Calculated properties

DFT (r2SCAN) predicts that MgHgS2 (R-3m) has a minimum optical phonon frequency ω_min at the Γ point (imaginary modes negative) of 83.77 1/cm, an average electronic part of the relative permittivity of 5.361, a zero-frequency electronic refractive index (directional average) of 2.315 and a linear birefringence (e-ray index minus o-ray index) of 0.819.

rVV10 gives MoSeTe3Zr (#156) a minimum optical phonon frequency ω_min at the Γ point (imaginary modes negative) of 19.30 1/cm.

PET-OMat-S+D3(BJ) (machine-learned potential) predicts that Al2Cu3ScSe6 (#5) has a minimum optical phonon frequency ω_min at the Γ point (imaginary modes negative) of 36.32 1/cm.

DFT (r2SCAN) gives Li2S3SeTa2 (#156) (uniaxial strain ε = +1.5% along [1-100]) a minimum optical phonon frequency ω_min at the Γ point (imaginary modes negative) of 43.63 1/cm, an average electronic part of the relative permittivity of 11.29 and a zero-frequency electronic refractive index (directional average) of 3.360.

PET-OMAD-S (machine-learned potential) predicts that Nb2TaVW2 (#65) has a minimum optical phonon frequency ω_min at the Γ point (imaginary modes negative) of 51.96 1/cm.

DFT (r2SCAN) predicts that NiAl3 (C2/m) (+1% uniaxial strain along [100]) has a minimum optical phonon frequency ω_min at the Γ point (imaginary modes negative) of 102.8 1/cm.

DFT-PBEsol predicts that Cd2Se3Te2Zn3 (#160) (+1% biaxial strain in (11-20), no Poisson relaxation) has a minimum optical phonon frequency ω_min at the Γ point (imaginary modes negative) of 25.87 1/cm.

DFT-PBEsol gives FePt2Ag (P4/mmm) a minimum optical phonon frequency ω_min at the Γ point (imaginary modes negative) of 79.25 1/cm.